compound & symmetry & case & functional & remark & result \\
\hline
CuRh$_{6}$Fe & P4/mmm & - & r2SCAN + SOC & - & spin part of the magnetisation 0.59 T \\
AlAgCuY & F-43m & - & r2SCAN & - & Y 4d PDOS at E$_{F}$ (states/eV/Y atom) 0.65; Cu 3d PDOS at E$_{F}$ (states/eV/Cu atom) 0.10; Ag 4d PDOS at E$_{F}$ (states/eV/Ag atom) 0.057; Al 3p PDOS at E$_{F}$ (states/eV/Al atom) 0.37 \\
NaAlSnSe4 & I-4 & - & PET-OMat-S (machine-learned potential) & - & elastic stiffness constant C$_{44}$ 13.50 GPa; Poisson's ratio (Voigt–Reuss–Hill average) 0.277; longitudinal wave velocity of the polycrystalline aggregate 2.860 km/s; polycrystalline transverse sound velocity 1.588 km/s; Debye characteristic temperature from elastic data 167.7 K \\
AgMnSrP & P4/nmm & - & r2SCAN & metallic, and in good metals electrons carry most of the heat & Pugh's ductility index (B/G) 2.09; longitudinal wave speed c$_{L}$ 3.94 km/s; transverse acoustic velocity 2.13 km/s; average elastic wave velocity v$_{m}$ 2.37 km/s; θ$_{D}$ 252 K; minimum phonon thermal conductivity 0.58 W/m·K \\
SnZnCu$_{2}$Se$_{3}$S & P1 & Sn monovacancy (V$_{Sn}$) & HSE06 & - & (+2/+1) level relative to the valence band maximum 0.07 eV; (+2/+1) level's depth below the conduction band minimum 0.84 eV \\
FeMnV$_{2}$ & P4/mmm & - & r2SCAN & - & unscreened Drude plasma energy 4.93 eV; first (lowest) plasmon energy 15.62 eV; percentage of solar radiation absorbed by an opaque slab 44 %; T$_{vis}$ of a 10 nm film 23 %; width of the hyperbolic region 0.00 eV; interband ε$_{2}$ averaged over 800–2500 nm 31 \\
SrInGe & C2/m & - & r2SCAN & - & ΔE$_{f}$ -0.57 eV/atom \\
RbNdTe2 & R-3m & - & HSE06 & 4f levels left out & calculated E$_{g}$ (direct) 2.69 eV; calculated band-gap energy (incl. SOC) 1.62 eV; calculated lowest direct bandgap including spin-orbit interaction 2.48 eV \\